Simulation summary

- B20 SnRh: PBEsol + SOC plasma energy 1.8 eV, root mean square Fermi speed 0.29 ×10⁶ m/s, coupling weighted logarithmic mean phonon energy 15 meV, coupling weighted root mean square phonon energy 17 meV, lambda times mean square phonon energy 38 meV², phonon energy below which half of lambda lies 15 meV